{"formula": "B2 RhGa", "sg": "Pm-3m", "xc": "GGA-PBEsol", "cell volume (2 atoms) [Å³]": 26.88, "volume per atom [Å³]": 13.44}
{"formula": "Pt5Pd", "sg": "P-6m2", "xc": "EAM (force field)", "cell volume V (Z = 1) [Å³]": 90.78}
{"formula": "Ni2IrFe", "sg": "P-3m1", "xc": "PET-OMat-S (machine-learned potential)", "unit-cell volume (Z = 1) [Å³]": 49.21, "volume per atom [Å³]": 12.30}
{"formula": "B2NP", "sg": "Cm", "xc": "PBE+D3", "conventional cell volume (8 atoms) [Å³]": 77.35}
{"formula": "GaCsBr3", "sg": "Fm-3m", "xc": "rev-vdW-DF2", "cell volume V (40 atoms) [Å³]": 1325}
{"formula": "K2Ca2Ge2O7", "sg": "P-31m", "xc": "r²SCAN", "cell volume (Z = 1) [Å³]": 188.4}
{"formula": "distorted-rutile niobium dioxide", "sg": "I41/a", "xc": "r2SCAN+rVV10", "volume of the conventional unit cell (Z = 32) [Å³]": 1121}
{"formula": "Ti2Be4N5", "sg": "R-3m", "xc": "r²SCAN", "unit-cell volume (hexagonal axes) [Å³]": 265.0, "number of atoms in the cell": 33}
{"formula": "CaNaHO", "sg": "Pm", "xc": "r2SCAN+rVV10", "unit cell volume [Å³]": 1091, "number of atoms in the cell": 80, "volume per atom [Å³]": 13.64}
{"formula": "AlPtLu", "sg": "Pnma", "xc": "GGA-PBE", "volume of the unit cell (12 atoms) [Å³]": 228.8, "volume per atom [Å³]": 19.07}
{"formula": "BaPb", "sg": "Cmcm", "xc": "r²SCAN", "conventional cell volume (Z = 4) [Å³]": 334.0}
{"formula": "AlTi3Si", "sg": "Pm-3m", "xc": "GGA-PBEsol", "cell volume [Å³]": 94.10, "number of formula units Z": 1}
{"formula": "hexagonal nickel(II) telluride", "xc": "SevenNet-l3i5 (machine-learned potential)", "volume of the unit cell [Å³]": 73.95, "number of atoms in the cell": 4}
{"formula": "SnHgNbTa5", "sg": "Pmm2", "xc": "GGA-PBE", "unit cell volume [Å³]": 149.9, "number of atoms in the cell": 8}
{"formula": "Pd5ZnV2", "sg": "I4/mmm", "xc": "SevenNet-l3i5 (machine-learned potential)", "conventional cell volume (16 atoms) [Å³]": 235.8, "volume per atom [Å³]": 14.74}
{"formula": "Sb8SeS5Te6", "sg": "Cm", "xc": "rev-vdW-DF2", "cell volume [Å³]": 1143, "number of atoms in the cell": 40}
{"formula": "BiAg4Sb", "sg": "F-43m", "xc": "r²SCAN", "conventional cell volume (24 atoms) [Å³]": 510.0}
{"formula": "Ir2CuZn3", "sg": "Cmmm", "xc": "GGA-PBEsol", "volume of the conventional unit cell (Z = 2) [Å³]": 157.2}
{"formula": "Ni2Y3Ge3Si", "sg": "I41md", "xc": "r²SCAN", "cell volume [Å³]": 686.2, "number of atoms in the cell": 36, "volume per atom [Å³]": 19.06}
{"formula": "CO2", "sg": "R32", "xc": "PET-OMAD-S (machine-learned potential)", "unit cell volume (hexagonal axes, Z = 9) [Å³]": 247.6}
{"formula": "WNbGe", "sg": "P4/nmm", "xc": "PET-OMat-S (machine-learned potential)", "unit cell volume [Å³]": 100.9, "number of formula units Z": 2, "volume per atom [Å³]": 16.82}
{"formula": "MgMoF8", "sg": "P21", "xc": "r2SCAN+rVV10", "unit cell volume (Z = 8) [Å³]": 1070, "volume per atom [Å³]": 13.37}
{"formula": "SrGa2O4 (strontium gallate)", "sg": "P21/c", "xc": "r2SCAN0", "unit-cell volume (56 atoms) [Å³]": 793.0}
{"formula": "InBiSeS2", "sg": "P21/m", "xc": "r²SCAN", "volume of the conventional unit cell [Å³]": 269.8, "number of atoms in the cell": 10}